First-principles data

At the DFT (r2SCAN) level, orthorhombic Zr₃Rh₂Si₃ (space group Cmcm) shows a small-sphere absorption in water over the 400–700 nm range of 13 μm²/μm³ and a small-sphere absorption in water over the 700–1350 nm range of 5.3 μm²/μm³.
At the DFT (r2SCAN) level, CaMgIn6 (space group P4/mmm) shows an interband ε2 at 3 eV of 6.0 and an interband ε2 at 5 eV of 2.7.
According to r²SCAN with HSE06 band edges, O vacancy in SrY2O4 (space group Fd-3m) (in the growth that favours it most) (remark: further charges may be stable) has an energy of formation for net charge +2 with the electron chemical potential at the VBM of -5.71 eV, an energy of formation for net charge +1 with the electron chemical potential at the VBM of -3.17 eV and an energy of formation for net charge 0 with the electron chemical potential at the VBM of 0.82 eV.
At the DFT (r2SCAN) level, rhombohedral CaAl₂As₂O₇ (space group R32) (remark: signs depend on the cell's orientation) shows a lattice-mediated part of the Pockels coefficient r11 of -0.24 pm/V and a lattice-mediated part of the Pockels coefficient r41 of -0.13 pm/V.
According to DFT (r2SCAN), monoclinic Ca₂PdCu (space group P2₁/m) has a calculated bandgap of 0.00 eV.
At the r²SCAN+rVV10 level, hexagonal KZnSb (space group P6₃/mmc) shows a G of 22.3 GPa, a Young's modulus E of 53.8 GPa, a Poisson's ratio σ of 0.21, a ρ of 4.12 g/cc, a bulk modulus of elasticity of 25.6 GPa and a universal anisotropy index A^U of 1.5.
According to DFT (r2SCAN), monoclinic Rb₅Pu₂F₁₂ (space group C2/m) has a total DOS at the Fermi energy calculated with SOC of 0.52 per eV per atom.
According to DFT-LDA, Ti2In (space group P63/mmc) has a frequency of the lowest Γ-point optical mode (negative values denote imaginary frequencies) of 53.12 cm⁻¹.
At the DFT (r2SCAN) level, a (101) slab of tetragonal Ca₄Pt₃Au (space group P4/mmm) (outermost layer a half-occupied layer of Pt, subsurface 2 Ca) shows a mean tensile surface stress (τ11 + τ22)/2 of 0.9 N/m.
At the DFT (r2SCAN) level, tetragonal ordered Ga₀.₂₅Al₀.₇₅As (space group I4̄2m) shows a ρ of 4.09 g/cc, an energy above the lowest-energy combination of other phases of 3 meV/atom and a cohesive energy of 3.72 eV atom⁻¹.
At the Ziman's formula (on r²SCAN's electron-phonon coupling, with PBEsol's spin-orbit correction) level, YbSi2 (space group P6/mmm) shows a d ln ρe-ph/dT at T = 300 K (r2SCAN, SOC-corrected where applicable) of 0.389 % per K.
According to r²SCAN+U+rVV10, trigonal K₃InV₂Cl₉ (space group P3̄m1) has an E_above_hull of 131 meV/atom and a ρ of 2.58 g/cc.